DFT results

formula  symmetry  functional  result
Ca1 Lu1 O4 Y1  Cmc2₁  DFT-PBEsol  volume of the conventional unit cell 378.7 Å³; number of atoms in the cell 28
Pb3Hg3Sb2WO14  P321  CHGNet 0.3.0 (machine-learned potential)  volume of the conventional unit cell (Z = 1) 416.4 Å³
Pt1 Ta1 Ti1 W1  F4̄3m  hybrid DFT (HSE06)  volume of the conventional unit cell (16 atoms) 256.7 Å³
tetragonal yttrium oxyfluoride  -  r2SCAN0  volume of the conventional unit cell 79.08 Å³; number of formula units Z 2
BaGeO3  P212121  DFT (r2SCAN)  volume of the conventional unit cell 341.4 Å³; number of atoms in the cell 20
GaAl2As3  C2221  WC  volume of the conventional unit cell 558.3 Å³; number of atoms in the cell 24
As1 In2 Sb1  P4̄m2  DFT (r2SCAN)  volume of the conventional unit cell 254.2 Å³; number of formula units Z 2
AgInO2  R-3m  DFT-PBE  volume of the conventional unit cell (hexagonal axes, Z = 3) 166.0 Å³